DFT results

Crystal; Symmetry; Method; Remark; Result
Ba₂PdO₃; No. 71; r2SCAN + spin-orbit coupling; The undoped crystal's own electrons and holes change the coefficient by 10 μV/K or more up to 10¹⁸ per cm³ at 300 K, up to 10²⁰ at 600 K and up to 10²⁰ at 900 K, and the second set's often at heavier doping and lower temperature too. Those values, of which some even have their sign reversed, hang on the gap, and on giving electrons and holes the same relaxation time. r2SCAN usually makes a gap too narrow. HSE06 gives these bands a gap of 1.70 eV; "intrinsic thermopower at room temperature with a scattering rate proportional to the density of states -512 μV/K; intrinsic thermopower at 600 K with a scattering rate proportional to the density of states -288 μV/K; intrinsic thermopower at 900 K with a scattering rate proportional to the density of states -228 μV/K"
Li4RhH5; I4/mmm; r2SCAN + spin-orbit coupling; The undoped crystal's own electrons and holes change the coefficient by 10 μV/K or more up to 10²¹ per cm³ at 300 K, up to 10²¹ at 600 K and up to 10²¹ at 900 K, and the second set's often at heavier doping and lower temperature too. Those values, of which some even have their sign reversed, hang on the overlap, and on giving electrons and holes the same relaxation time. r2SCAN can close a real gap; "intrinsic thermopower at room temperature with a scattering rate proportional to the density of states 6 μV/K; intrinsic thermopower at 600 K with a scattering rate proportional to the density of states 10 μV/K; intrinsic thermopower at 900 K with a scattering rate proportional to the density of states 12 μV/K"
Ca₂Ir₂Si; No. 15; HSE06 + spin-orbit coupling; -; "intrinsic thermopower at room temperature with a scattering rate proportional to the density of states -8 μV/K; intrinsic thermopower at 600 K with a scattering rate proportional to the density of states -5 μV/K; intrinsic thermopower at 900 K with a scattering rate proportional to the density of states -1 μV/K"
rhodium sesquioxide(II); -; r2SCAN + spin-orbit coupling; The undoped crystal's own electrons and holes change the coefficient by 10 μV/K or more up to 10¹⁸ per cm³ at 600 K and up to 10¹⁹ at 900 K, and the second set's often at heavier doping and lower temperature too. Those values, of which some even have their sign reversed, hang on the gap, and on giving electrons and holes the same relaxation time. r2SCAN usually makes a gap too narrow. HSE06 gives these bands a gap of 2.53 eV; "intrinsic thermopower at 600 K with a scattering rate proportional to the density of states -733 μV/K; intrinsic thermopower at 900 K with a scattering rate proportional to the density of states -515 μV/K"
Ta₂PtSe₇; No. 12; r2SCAN + spin-orbit coupling; The undoped crystal's own electrons and holes change the coefficient by 10 μV/K or more up to 10²⁰ per cm³ at 300 K, up to 10²¹ at 600 K and up to 10²¹ at 900 K, and the second set's often at heavier doping and lower temperature too. Those values, of which some even have their sign reversed, hang on the overlap, and on giving electrons and holes the same relaxation time. r2SCAN can close a real gap. HSE06 gives these bands no gap; "intrinsic thermopower at room temperature with a scattering rate proportional to the density of states -8 μV/K; intrinsic thermopower at 600 K with a scattering rate proportional to the density of states -14 μV/K; intrinsic thermopower at 900 K with a scattering rate proportional to the density of states -25 μV/K"
rhombohedral GST124; -; HSE06 + spin-orbit coupling; -; "intrinsic thermopower at room temperature with a scattering rate proportional to the density of states 134 μV/K; intrinsic thermopower at 600 K with a scattering rate proportional to the density of states 69 μV/K"
As₂Te₂Se; No. 166; HSE06 + spin-orbit coupling; -; "intrinsic thermopower at 600 K with a scattering rate proportional to the density of states -478 μV/K; intrinsic thermopower at 900 K with a scattering rate proportional to the density of states -311 μV/K"
GaSe; P-6m2; r2SCAN + spin-orbit coupling; -; intrinsic thermopower at 900 K with a scattering rate proportional to the density of states 110 μV/K
L12 ZrPt3; Pm-3m; r2SCAN + spin-orbit coupling; The undoped crystal's own electrons and holes change the coefficient by 10 μV/K or more up to 10²⁰ per cm³ at 300 K, up to 10²⁰ at 600 K and up to 10²⁰ at 900 K, and the second set's often at heavier doping and lower temperature too. Those values, of which some even have their sign reversed, hang on the overlap, and on giving electrons and holes the same relaxation time. HSE06 gives these bands no gap; "intrinsic thermopower at room temperature with a scattering rate proportional to the density of states 60 μV/K; intrinsic thermopower at 600 K with a scattering rate proportional to the density of states 80 μV/K; intrinsic thermopower at 900 K with a scattering rate proportional to the density of states 82 μV/K"
fibrous red phosphorus; No. 2; r2SCAN + spin-orbit coupling; -; intrinsic thermopower at 900 K with a scattering rate proportional to the density of states 302 μV/K
beta-zirconium nitride iodide; -; r2SCAN + spin-orbit coupling; The undoped crystal's own electrons and holes change the coefficient by 10 μV/K or more up to 10¹⁸ per cm³ at 600 K and up to 10¹⁹ at 900 K, and the second set's often at heavier doping and lower temperature too. Those values hang on the gap, and on giving electrons and holes the same relaxation time. r2SCAN usually makes a gap too narrow. HSE06 gives these bands a gap of 1.07 eV; "intrinsic thermopower at room temperature with a scattering rate proportional to the density of states 843 μV/K; intrinsic thermopower at 600 K with a scattering rate proportional to the density of states 365 μV/K; intrinsic thermopower at 900 K with a scattering rate proportional to the density of states 202 μV/K"
Ba₂HfS₄; No. 139; HSE06 + spin-orbit coupling; -; intrinsic thermopower at 900 K with a scattering rate proportional to the density of states -934 μV/K
Ca₆Si₂O; No. 225; HSE06 + spin-orbit coupling; -; "intrinsic thermopower at 600 K with a scattering rate proportional to the density of states -594 μV/K; intrinsic thermopower at 900 K with a scattering rate proportional to the density of states -387 μV/K"
pyrargyrite (Ag3SbS3); R3c; HSE06 + spin-orbit coupling; -; intrinsic thermopower at 900 K with a scattering rate proportional to the density of states 510 μV/K
BaYCuSeS2; Cmcm; HSE06 + spin-orbit coupling; -; intrinsic thermopower at 900 K with a scattering rate proportional to the density of states -764 μV/K
scheelite-type silver metaperiodate; -; HSE06 + spin-orbit coupling; -; intrinsic thermopower at 900 K with a scattering rate proportional to the density of states -846 μV/K
Sn₄GeTe₅; No. 79; HSE06 + spin-orbit coupling; -; "intrinsic thermopower at room temperature with a scattering rate proportional to the density of states 240 μV/K; intrinsic thermopower at 600 K with a scattering rate proportional to the density of states 113 μV/K; intrinsic thermopower at 900 K with a scattering rate proportional to the density of states 75 μV/K"
Cu₂CdSiTe₂S₂; No. 5; HSE06 + spin-orbit coupling; -; intrinsic thermopower at 900 K with a scattering rate proportional to the density of states -830 μV/K
Cu₂HgSiTeS₃; No. 8; r2SCAN + spin-orbit coupling; The undoped crystal's own electrons and holes change the coefficient by 10 μV/K or more up to 10¹⁸ per cm³ at 600 K and up to 10¹⁹ at 900 K, and the second set's often at heavier doping and lower temperature too. Those values, of which some even have their sign reversed, hang on the gap, and on giving electrons and holes the same relaxation time. r2SCAN usually makes a gap too narrow. HSE06 gives these bands a gap of 1.21 eV; "intrinsic thermopower at room temperature with a scattering rate proportional to the density of states -841 μV/K; intrinsic thermopower at 600 K with a scattering rate proportional to the density of states -422 μV/K; intrinsic thermopower at 900 K with a scattering rate proportional to the density of states -288 μV/K"
Zr2TiNi2Pd2As4; Pm; HSE06 + spin-orbit coupling; -; "intrinsic thermopower at room temperature with a scattering rate proportional to the density of states 4 μV/K; intrinsic thermopower at 600 K with a scattering rate proportional to the density of states 5 μV/K; intrinsic thermopower at 900 K with a scattering rate proportional to the density of states 12 μV/K"
Tb₂MgGe₂; No. 127; r2SCAN + spin-orbit coupling; The undoped crystal's own electrons and holes change the coefficient by 10 μV/K or more up to 10²¹ per cm³ at 300 K, up to 10²¹ at 600 K and up to 10²¹ at 900 K, and the second set's often at heavier doping and lower temperature too. Those values hang on the overlap, and on giving electrons and holes the same relaxation time. r2SCAN can close a real gap. In the DFT code and without spin-orbit coupling, HSE06 gives these bands no gap; "intrinsic thermopower at room temperature with a scattering rate proportional to the density of states 7 μV/K; intrinsic thermopower at 600 K with a scattering rate proportional to the density of states 8 μV/K; intrinsic thermopower at 900 K with a scattering rate proportional to the density of states 7 μV/K"
CuGa₅S₈; No. 111; r2SCAN + spin-orbit coupling; -; intrinsic thermopower at 900 K with a scattering rate proportional to the density of states -721 μV/K
Hf₃Pd₄As₄; No. 6; HSE06 + spin-orbit coupling; -; "intrinsic thermopower at room temperature with a scattering rate proportional to the density of states -1 μV/K; intrinsic thermopower at 600 K with a scattering rate proportional to the density of states 2 μV/K; intrinsic thermopower at 900 K with a scattering rate proportional to the density of states 3 μV/K"
Ag₃PO₄ (silver(I) phosphate); No. 121; HSE06 + spin-orbit coupling; -; intrinsic thermopower at 900 K with a scattering rate proportional to the density of states -915 μV/K
HgCd₂Se₃; No. 9; HSE06 + spin-orbit coupling; -; "intrinsic thermopower at 600 K with a scattering rate proportional to the density of states -662 μV/K; intrinsic thermopower at 900 K with a scattering rate proportional to the density of states -432 μV/K"
CuGa3As2Se2; P-4m2; HSE06 + spin-orbit coupling; -; "intrinsic thermopower at 600 K with a scattering rate proportional to the density of states -762 μV/K; intrinsic thermopower at 900 K with a scattering rate proportional to the density of states -496 μV/K"
Ag₆TaVS₈; No. 115; r2SCAN + spin-orbit coupling; The undoped crystal's own electrons and holes change the coefficient by 10 μV/K or more up to 10¹⁸ per cm³ at 900 K, and the second set's often at heavier doping and lower temperature too. Those values hang on the gap, and on giving electrons and holes the same relaxation time. r2SCAN usually makes a gap too narrow. HSE06 gives these bands a gap of 1.84 eV; "intrinsic thermopower at 600 K with a scattering rate proportional to the density of states 811 μV/K; intrinsic thermopower at 900 K with a scattering rate proportional to the density of states 570 μV/K"
RhAs3; Im-3; r2SCAN + spin-orbit coupling; The undoped crystal's own electrons and holes change the coefficient by 10 μV/K or more up to 10¹⁸ per cm³ at 300 K, up to 10¹⁹ at 600 K and up to 10¹⁹ at 900 K, and the second set's often at heavier doping and lower temperature too. Those values hang on the gap, and on giving electrons and holes the same relaxation time. r2SCAN can close a real gap. HSE06 gives these bands a gap of 0.04 eV; "intrinsic thermopower at room temperature with a scattering rate proportional to the density of states 61 μV/K; intrinsic thermopower at 600 K with a scattering rate proportional to the density of states 45 μV/K; intrinsic thermopower at 900 K with a scattering rate proportional to the density of states 41 μV/K"
luzonite Cu₃AsS₄; -; r2SCAN + spin-orbit coupling; The undoped crystal's own electrons and holes change the coefficient by 10 μV/K or more up to 10²⁰ per cm³ at 300 K, up to 10²⁰ at 600 K and up to 10²¹ at 900 K, and the second set's often at heavier doping and lower temperature too. Those values hang on the overlap, and on giving electrons and holes the same relaxation time. r2SCAN can close a real gap. HSE06 gives these bands a gap of 0.72 eV; "intrinsic thermopower at room temperature with a scattering rate proportional to the density of states -79 μV/K; intrinsic thermopower at 600 K with a scattering rate proportional to the density of states -56 μV/K; intrinsic thermopower at 900 K with a scattering rate proportional to the density of states -36 μV/K"
TaS₅; No. 11; r2SCAN + spin-orbit coupling; The undoped crystal's own electrons and holes change the coefficient by 10 μV/K or more up to 10²¹ per cm³ at 300 K, up to 10²¹ at 600 K and up to 10²¹ at 900 K, and the second set's often at heavier doping and lower temperature too. Those values, of which some even have their sign reversed, hang on the overlap, and on giving electrons and holes the same relaxation time. r2SCAN can close a real gap. HSE06 gives these bands no gap; "intrinsic thermopower at room temperature with a scattering rate proportional to the density of states -13 μV/K; intrinsic thermopower at 600 K with a scattering rate proportional to the density of states -12 μV/K; intrinsic thermopower at 900 K with a scattering rate proportional to the density of states -6 μV/K"
Ba₂MgSeO₆; No. 225; r2SCAN + spin-orbit coupling; -; intrinsic thermopower at 900 K with a scattering rate proportional to the density of states -807 μV/K
TaAs2; C2/m; r2SCAN + spin-orbit coupling; The undoped crystal's own electrons and holes change the coefficient by 10 μV/K or more up to 10²⁰ per cm³ at 300 K, up to 10²⁰ at 600 K and up to 10²¹ at 900 K, and the second set's often at heavier doping and lower temperature too. Those values, of which some even have their sign reversed, hang on the overlap, and on giving electrons and holes the same relaxation time. r2SCAN can close a real gap. HSE06 gives these bands no gap; "intrinsic thermopower at room temperature with a scattering rate proportional to the density of states -58 μV/K; intrinsic thermopower at 600 K with a scattering rate proportional to the density of states -51 μV/K; intrinsic thermopower at 900 K with a scattering rate proportional to the density of states -43 μV/K"